DFT results

* La5AgSn2 (space group I4/mmm): DFT-r2SCAN width of hyperbolic range 0.00 eV, mean interband ε2 from 800 to 2500 nm 41
* lanthanum aluminum oxide (LaAlO<sub>3</sub>) (space group No. 2): DFT-HSE06 calculated band gap 6.02 eV; vs experiment: LaAlO3 (perovskite): band gap 5.6 eV (d-state bandgap)
* Ca<sub>3</sub>ZnO<sub>4</sub> (space group No. 65), negative charge carriers (e⁻): HSE06+SOC Seebeck coefficient at 900 K (doping 1e+18 per cm³) -506 μV/K, Seebeck coefficient at 900 K (doping 1e+19 per cm³) -310 μV/K, Seebeck coefficient at 900 K (doping 1e+20 per cm³) -134 μV/K
* YMgNi<sub>17</sub> (space group No. 160): DFT-r2SCAN states at the Fermi level 0.98 per eV per atom
* Ag<sub>2</sub>Zn<sub>3</sub> (space group No. 71): DFT-r2SCAN states at the Fermi level 0.27 per eV per atom
* Sr<sub>2</sub>PdGa<sub>3</sub> (space group No. 194): PET-MAD-S 1.6 (machine-learned potential) volume 21.9 Å³/atom
* cubic lead titanium oxide, free holes: HSE06+SOC highest power factor over relaxation time (300 K) 9.7 ×10¹⁰ W/(m K² s), highest power factor over relaxation time (600 K) 26 ×10¹⁰ W/(m K² s), highest power factor over relaxation time (900 K) 46 ×10¹⁰ W/(m K² s)
* cubic cadmium(II) telluride, +1.5% shear strain between [001] and [110]: DFT-HSE06 lowest optical phonon at the zone centre (negative if imaginary) 135.7 cm⁻¹